Simulation summary

CrMnCu6 (space group P4/mmm) / TPSS (remark: not the ground state) / net magnetic moment: 8.16 μB per formula unit
RbHgUCl6 (space group P-31c, #163) / r²SCAN+rVV10 / total spin moment: 0.00 μB/formula unit
Ca6Tl5F2 (space group I4/mmm, #139) / PBE / total magnetic moment per formula unit: 0.00 μB
Ba2ZnTeO6 (space group R-3m, #166) / HSE06 / total magnetic moment: 0.00 μB per formula unit
NaTlPu2Cl8 (space group P2/m, #10) / r²SCAN+rVV10 / magnetic moment: 0.00 μB per formula unit
PtCuB (space group R3m, #160) / r²SCAN+rVV10 / total magnetic moment: 0.00 μB per formula unit
BaNiO2 (space group Cmcm, #63) / r²SCAN+U / total magnetic moment: 0.00 μB per formula unit
barium pernitride (BaN2) (space group C2/m, #12) / r²SCAN+D3 / net moment: 0.00 μB/formula unit
In2AsSe (space group P-3m1, #164) / r²SCAN+rVV10 / net moment: 0.00 μB/formula unit
Fe5Ge2Si (space group Fmmm, #69) / HSE06 (remark: not the ground state) / magnetic moment per formula unit: 0.00 μB
TaV2Sn2C2 (space group P-3m1, #164) / PBEsol / magnetic moment: 0.00 μB/formula unit
Mn5Co6Si (space group Immm, #71) / SOGGA11 / total spin moment per formula unit: 20.61 μB
BaInReO6 (space group P-6c2, #188) / r²SCANh / magnetic moment: 0.00 μB/formula unit
CsAgNpBr5 (space group C2/c, #15) / r²SCAN+U / net moment: 0.00 μB/formula unit
U2Re2C3 (space group C2/m, #12) / r²SCAN / total spin moment: 0.00 μB per formula unit
yttrium oxybromide (YOBr) (space group P4/nmm, #129) / PBE0 / total spin moment: 0.00 μB per formula unit